First-principles data

| Crystal | Symmetry | Method | Result |
|---|---|---|---|
| YMg<sub>2</sub>Au<sub>8</sub> | C2/m, no. 12 | r2SCAN meta-GGA | Y 4d contribution to N(E<sub>F</sub>) in states per eV per Y atom 0.47; Au 5d contribution to N(E<sub>F</sub>) in states per eV per Au atom 0.054 |
| La<sub>2</sub>Au<sub>3</sub>SnGe<sub>4</sub> | P-4m2, no. 115 | r2SCAN meta-GGA | Ge 4p contribution to N(E<sub>F</sub>) in states per eV per Ge atom 0.36 |
| LiY2Ir | Fm-3m | r2SCAN meta-GGA | Y 4d contribution to N(E<sub>F</sub>) in states per eV per Y atom 0.65; Ir 5d contribution to N(E<sub>F</sub>) in states per eV per Ir atom 0.15 |
| GdOs<sub>2</sub>CP | Cmcm, no. 63 | r2SCAN meta-GGA | Gd 5d contribution to N(E<sub>F</sub>) in states per eV per Gd atom 0.22; Gd 4f contribution to N(E<sub>F</sub>) in states per eV per Gd atom 0.046; Os 5d contribution to N(E<sub>F</sub>) in states per eV per Os atom 0.51; C 2p contribution to N(E<sub>F</sub>) in states per eV per C atom 0.099; P 3p contribution to N(E<sub>F</sub>) in states per eV per P atom 0.082 |
| Zr<sub>8</sub>C<sub>3</sub>N<sub>3</sub>S<sub>2</sub> | P-3m1, no. 164 | r2SCAN meta-GGA | Zr 4d contribution to N(E<sub>F</sub>) in states per eV per Zr atom 0.43; C 2p contribution to N(E<sub>F</sub>) in states per eV per C atom 0.097; N 2p contribution to N(E<sub>F</sub>) in states per eV per N atom 0.063; S 3p contribution to N(E<sub>F</sub>) in states per eV per S atom 0.050 |
| YAu<sub>3</sub> | Fm-3m, no. 225 | r2SCAN meta-GGA | Y 4d contribution to N(E<sub>F</sub>) in states per eV per Y atom 0.72; Au 5d contribution to N(E<sub>F</sub>) in states per eV per Au atom 0.049 |
| Ti<sub>2</sub>TaP<sub>2</sub> | P4/mbm, no. 127 | r2SCAN meta-GGA | Ti 3d contribution to N(E<sub>F</sub>) in states per eV per Ti atom 0.73; Ta 5d contribution to N(E<sub>F</sub>) in states per eV per Ta atom 0.87; P 3p contribution to N(E<sub>F</sub>) in states per eV per P atom 0.12 |
| LaPt2Zn5 | Immm | r2SCAN meta-GGA | La 5d contribution to N(E<sub>F</sub>) in states per eV per La atom 0.77; La 4f contribution to N(E<sub>F</sub>) in states per eV per La atom 0.11; Pt 5d contribution to N(E<sub>F</sub>) in states per eV per Pt atom 0.20; Zn 3d contribution to N(E<sub>F</sub>) in states per eV per Zn atom 0.008 |
| La<sub>8</sub>AgZn<sub>2</sub> | C2/m, no. 12 | r2SCAN meta-GGA | La 5d contribution to N(E<sub>F</sub>) in states per eV per La atom 0.92; La 4f contribution to N(E<sub>F</sub>) in states per eV per La atom 0.098; Ag 4d contribution to N(E<sub>F</sub>) in states per eV per Ag atom 0.057; Zn 3d contribution to N(E<sub>F</sub>) in states per eV per Zn atom 0.017 |
| Sr<sub>2</sub>CaAl<sub>2</sub>Ge<sub>2</sub> | Immm, no. 71 | r2SCAN meta-GGA | Sr 4d contribution to N(E<sub>F</sub>) in states per eV per Sr atom 0.29; Ca 3d contribution to N(E<sub>F</sub>) in states per eV per Ca atom 0.44; Al 3p contribution to N(E<sub>F</sub>) in states per eV per Al atom 0.22; Ge 4s contribution to N(E<sub>F</sub>) in states per eV per Ge atom 0.003; Ge 4p contribution to N(E<sub>F</sub>) in states per eV per Ge atom 0.12 |
| Pt<sub>9</sub>Sn<sub>2</sub>Bi | P4/mmm, no. 123 | r2SCAN meta-GGA | Pt 5d contribution to N(E<sub>F</sub>) in states per eV per Pt atom 0.26; Sn 5s contribution to N(E<sub>F</sub>) in states per eV per Sn atom 0.017; Sn 5p contribution to N(E<sub>F</sub>) in states per eV per Sn atom 0.18; Bi 6s contribution to N(E<sub>F</sub>) in states per eV per Bi atom 0.10; Bi 6p contribution to N(E<sub>F</sub>) in states per eV per Bi atom 0.43 |
| Ni4Cu3In | Pmma | r2SCAN meta-GGA | Ni 3d contribution to N(E<sub>F</sub>) in states per eV per Ni atom 0.83; Cu 3d contribution to N(E<sub>F</sub>) in states per eV per Cu atom 0.17; In 5s contribution to N(E<sub>F</sub>) in states per eV per In atom 0.067; In 5p contribution to N(E<sub>F</sub>) in states per eV per In atom 0.26 |
| La<sub>6</sub>FeSn<sub>2</sub> | P-62m, no. 189 | r2SCAN meta-GGA | La 5d contribution to N(E<sub>F</sub>) in states per eV per La atom 0.62; La 4f contribution to N(E<sub>F</sub>) in states per eV per La atom 0.072; Fe 3d contribution to N(E<sub>F</sub>) in states per eV per Fe atom 0.45; Sn 5s contribution to N(E<sub>F</sub>) in states per eV per Sn atom 0.008; Sn 5p contribution to N(E<sub>F</sub>) in states per eV per Sn atom 0.14 |
| TaRu<sub>6</sub>In<sub>5</sub> | Cmmm, no. 65 | r2SCAN meta-GGA | Ta 5d contribution to N(E<sub>F</sub>) in states per eV per Ta atom 0.23; Ru 4d contribution to N(E<sub>F</sub>) in states per eV per Ru atom 0.96; In 5s contribution to N(E<sub>F</sub>) in states per eV per In atom 0.014; In 5p contribution to N(E<sub>F</sub>) in states per eV per In atom 0.14 |
| SrCa<sub>5</sub>Zn<sub>6</sub> | Cmmm, no. 65 | r2SCAN meta-GGA | Sr 4d contribution to N(E<sub>F</sub>) in states per eV per Sr atom 0.90; Ca 3d contribution to N(E<sub>F</sub>) in states per eV per Ca atom 0.64; Zn 3d contribution to N(E<sub>F</sub>) in states per eV per Zn atom 0.005 |
| Sr<sub>2</sub>Pd<sub>5</sub>Sn<sub>3</sub> | Ibam, no. 72 | r2SCAN meta-GGA | Sr 4d contribution to N(E<sub>F</sub>) in states per eV per Sr atom 0.33; Pd 4d contribution to N(E<sub>F</sub>) in states per eV per Pd atom 0.21; Sn 5s contribution to N(E<sub>F</sub>) in states per eV per Sn atom 0.042; Sn 5p contribution to N(E<sub>F</sub>) in states per eV per Sn atom 0.54 |
| Y<sub>11</sub>Ir<sub>5</sub>O<sub>28</sub> | P1, no. 1 | r2SCAN meta-GGA | Y 4d contribution to N(E<sub>F</sub>) in states per eV per Y atom 0.016; Ir 5d contribution to N(E<sub>F</sub>) in states per eV per Ir atom 0.63; O 2p contribution to N(E<sub>F</sub>) in states per eV per O atom 0.066 |
| Ba<sub>2</sub>Ca<sub>4</sub>Bi<sub>3</sub>F<sub>2</sub> | I4/mmm, no. 139 | r²SCAN+rVV10 | Ba 5d contribution to N(E<sub>F</sub>) in states per eV per Ba atom 1.24; Ca 3d contribution to N(E<sub>F</sub>) in states per eV per Ca atom 0.13; Bi 6s contribution to N(E<sub>F</sub>) in states per eV per Bi atom 0.005; Bi 6p contribution to N(E<sub>F</sub>) in states per eV per Bi atom 0.038; F 2p contribution to N(E<sub>F</sub>) in states per eV per F atom 0.007 |
| Pd<sub>5</sub>InSn | P4/mmm, no. 123 | r2SCAN meta-GGA | Pd 4d contribution to N(E<sub>F</sub>) in states per eV per Pd atom 0.16; In 5s contribution to N(E<sub>F</sub>) in states per eV per In atom 0.14; In 5p contribution to N(E<sub>F</sub>) in states per eV per In atom 0.18; Sn 5s contribution to N(E<sub>F</sub>) in states per eV per Sn atom 0.044; Sn 5p contribution to N(E<sub>F</sub>) in states per eV per Sn atom 0.40 |
| Hf<sub>2</sub>CrRh | P4/mmm, no. 123 | r2SCAN meta-GGA | Hf 5d contribution to N(E<sub>F</sub>) in states per eV per Hf atom 0.37; Cr 3d contribution to N(E<sub>F</sub>) in states per eV per Cr atom 0.73; Rh 4d contribution to N(E<sub>F</sub>) in states per eV per Rh atom 0.26 |
| NiAu14In | Amm2 | r2SCAN meta-GGA | Ni 3d contribution to N(E<sub>F</sub>) in states per eV per Ni atom 0.97; Au 5d contribution to N(E<sub>F</sub>) in states per eV per Au atom 0.088; In 5s contribution to N(E<sub>F</sub>) in states per eV per In atom 0.095; In 5p contribution to N(E<sub>F</sub>) in states per eV per In atom 0.50 |
| Ti<sub>2</sub>CoIr<sub>2</sub>CuAl<sub>2</sub> | P-4m2, no. 115 | r2SCAN meta-GGA | Ti 3d contribution to N(E<sub>F</sub>) in states per eV per Ti atom 0.88; Co 3d contribution to N(E<sub>F</sub>) in states per eV per Co atom 0.44; Ir 5d contribution to N(E<sub>F</sub>) in states per eV per Ir atom 0.39; Cu 3d contribution to N(E<sub>F</sub>) in states per eV per Cu atom 0.27; Al 3p contribution to N(E<sub>F</sub>) in states per eV per Al atom 0.37 |
| La2Pd3CuSn4 | P-4m2 | r2SCAN meta-GGA | La 5d contribution to N(E<sub>F</sub>) in states per eV per La atom 0.70; La 4f contribution to N(E<sub>F</sub>) in states per eV per La atom 0.10; Pd 4d contribution to N(E<sub>F</sub>) in states per eV per Pd atom 0.21; Cu 3d contribution to N(E<sub>F</sub>) in states per eV per Cu atom 0.11; Sn 5s contribution to N(E<sub>F</sub>) in states per eV per Sn atom 0.055; Sn 5p contribution to N(E<sub>F</sub>) in states per eV per Sn atom 0.39 |
| Ce<sub>3</sub>NS<sub>3</sub> | Pnma, no. 62 | r2SCAN meta-GGA | Ce 5d contribution to N(E<sub>F</sub>) in states per eV per Ce atom 0.033; Ce 4f contribution to N(E<sub>F</sub>) in states per eV per Ce atom 0.75; N 2p contribution to N(E<sub>F</sub>) in states per eV per N atom 0.006; S 3p contribution to N(E<sub>F</sub>) in states per eV per S atom 0.006 |
| skutterudite RhP<sub>3</sub> | - | r2SCAN meta-GGA | Rh 4d contribution to N(E<sub>F</sub>) in states per eV per Rh atom 0.073; P 3p contribution to N(E<sub>F</sub>) in states per eV per P atom 0.022 |
| Cu<sub>12</sub>AuGa<sub>3</sub> | P4/mmm, no. 123 | r2SCAN meta-GGA | Cu 3d contribution to N(E<sub>F</sub>) in states per eV per Cu atom 0.097; Au 5d contribution to N(E<sub>F</sub>) in states per eV per Au atom 0.082; Ga 4s contribution to N(E<sub>F</sub>) in states per eV per Ga atom 0.082; Ga 4p contribution to N(E<sub>F</sub>) in states per eV per Ga atom 0.45 |
| Th<sub>4</sub>GeAsS<sub>2</sub> | P2/m, no. 10 | r²SCAN+rVV10 | Th 6d contribution to N(E<sub>F</sub>) in states per eV per Th atom 0.61; Th 5f contribution to N(E<sub>F</sub>) in states per eV per Th atom 0.38; Ge 4s contribution to N(E<sub>F</sub>) in states per eV per Ge atom 0.002; Ge 4p contribution to N(E<sub>F</sub>) in states per eV per Ge atom 0.13; As 4s contribution to N(E<sub>F</sub>) in states per eV per As atom 0.002; As 4p contribution to N(E<sub>F</sub>) in states per eV per As atom 0.067 |
| Cr3Ga | Pm-3n | r2SCAN meta-GGA | Cr 3d contribution to N(E<sub>F</sub>) in states per eV per Cr atom 0.38; Ga 4s contribution to N(E<sub>F</sub>) in states per eV per Ga atom 0.038; Ga 4p contribution to N(E<sub>F</sub>) in states per eV per Ga atom 0.27 |
| MnRh2Zn | P4/mmm | r2SCAN meta-GGA | Mn 3d contribution to N(E<sub>F</sub>) in states per eV per Mn atom 0.46; Rh 4d contribution to N(E<sub>F</sub>) in states per eV per Rh atom 0.86; Zn 3d contribution to N(E<sub>F</sub>) in states per eV per Zn atom 0.020 |
| FeAl5 | Pmma | r2SCAN meta-GGA | Fe 3d contribution to N(E<sub>F</sub>) in states per eV per Fe atom 0.63; Al 3p contribution to N(E<sub>F</sub>) in states per eV per Al atom 0.17 |
| Hf8Zn2C3N3 | P-3m1 | r2SCAN meta-GGA | Hf 5d contribution to N(E<sub>F</sub>) in states per eV per Hf atom 0.42; Zn 3d contribution to N(E<sub>F</sub>) in states per eV per Zn atom 0.022; C 2p contribution to N(E<sub>F</sub>) in states per eV per C atom 0.064; N 2p contribution to N(E<sub>F</sub>) in states per eV per N atom 0.081 |
| AuGeTe2 | Pmm2 | r²SCAN+rVV10 | Au 5d contribution to N(E<sub>F</sub>) in states per eV per Au atom 0.19; Ge 4s contribution to N(E<sub>F</sub>) in states per eV per Ge atom 0.048; Ge 4p contribution to N(E<sub>F</sub>) in states per eV per Ge atom 0.15; Te 5s contribution to N(E<sub>F</sub>) in states per eV per Te atom 0.019; Te 5p contribution to N(E<sub>F</sub>) in states per eV per Te atom 0.37 |